* Sr₂IrTaO₆ in P6₃/mmc: r2SCAN meta-GGA cell volume V 525.2 Å³, number of atoms in the cell 40
* Hg2Zn2S3Te in R3m: r2SCAN meta-GGA cell volume V (hexagonal axes) 593.6 Å³, number of formula units Z 3
* Mo2Si in I4/mcm: HSE06 hybrid DFT cell volume V (Z = 4) 170.8 Å³, volume per atom 14.23 Å³
* Y₂Mn₃FeAl₄C₂ in Fmmm: DFT (PBEsol) cell volume V 656.5 Å³, number of atoms in the cell 48
* AgCu₄In₃ in P3m1: r2SCAN meta-GGA cell volume V 136.9 Å³, number of formula units Z 1, volume per atom 17.11 Å³
* Ga₂AlAs₃ in Imm2: PBEsol+D3(BJ) cell volume V (12 atoms) 268.6 Å³
* zirconium molybdate in P3̄m1: r²SCAN+D3(BJ) cell volume V (Z = 1) 172.2 Å³
* SnNi₄S₄ in I4̄2m: DFT (PBEsol) cell volume V (Z = 2) 288.3 Å³
* ordered W₀.₅Mo₀.₅Co₃ in P6̄m2: EAM (force field) cell volume V (8 atoms) 97.35 Å³, volume per atom 12.17 Å³
* Be₂GaC in P3̄m1: r2SCAN meta-GGA cell volume V 40.36 Å³, number of atoms in the cell 4, volume per atom 10.09 Å³
* corundum-type indium sesquioxide in R3̄c: DFT-LDA cell volume V (hexagonal axes, 30 atoms) 376.9 Å³, volume per atom 12.56 Å³
* α-PdSn₂: DFT-LDA cell volume V (48 atoms) 999.4 Å³
* Mn₂Ge in I4/mmm: r2SCAN meta-GGA (remark: doubtful) cell volume V (Z = 4) 183.4 Å³
* alpha-NaVO₂: r²SCAN+U cell volume V (hexagonal axes) 125.4 Å³, number of formula units Z 3
* Sc₃Ga in Pm3̄m: mBEEF cell volume V (4 atoms) 85.41 Å³, volume per atom 21.35 Å³
* MoCoZn2 in P4/mmm: MACE-MPA-0 (machine-learned potential) cell volume V 54.64 Å³, number of formula units Z 1